Calculated properties

r2SCAN gives SrNiGa2 [Cmcm] a mean Bader basin volume (Sr) of 19.8 Å³, a mean Bader basin volume (Ni) of 17.1 Å³ and a mean Bader basin volume (Ga) of 21.7 Å³.
r2SCAN predicts that CaPtF6 [R-3] has a mean Bader basin volume (Ca) of 12.1 Å³, a mean Bader basin volume (Pt) of 12.2 Å³ and a mean Bader basin volume (F) of 15.5 Å³.
r2SCAN gives Sc2Se2O10Te [P2_1/c] a mean Bader basin volume (Sc) of 8.6 Å³, a mean Bader basin volume (Te) of 20.5 Å³, a mean Bader basin volume (Se) of 12.4 Å³ and a mean Bader basin volume (O) of 15.8 Å³.
r²SCAN+rVV10 predicts that Y6SiP2Te3 [C2/m] has a mean Bader basin volume (Y) of 16.1 Å³, a mean Bader basin volume (Si) of 34.4 Å³, a mean Bader basin volume (P) of 32.1 Å³ and a mean Bader basin volume (Te) of 39.5 Å³.
r2SCAN gives NiTi2B2 [Cmmm] a mean Bader basin volume (Ti) of 9.0 Å³, a mean Bader basin volume (Ni) of 15.1 Å³ and a mean Bader basin volume (B) of 9.6 Å³.
r2SCAN predicts that Mg2RhIn2 [Ibam] has a mean Bader basin volume (Mg) of 8.3 Å³, a mean Bader basin volume (Rh) of 26.4 Å³ and a mean Bader basin volume (In) of 32.3 Å³.
r2SCAN predicts that CaPd2Zn3 [Cmcm] has a mean Bader basin volume (Ca) of 15.0 Å³, a mean Bader basin volume (Pd) of 21.5 Å³ and a mean Bader basin volume (Zn) of 16.7 Å³.
r2SCAN predicts that InZn2Au2Ca [P-3m1] has a mean Bader basin volume (Ca) of 14.0 Å³, a mean Bader basin volume (Au) of 27.4 Å³, a mean Bader basin volume (Zn) of 16.3 Å³ and a mean Bader basin volume (In) of 18.8 Å³.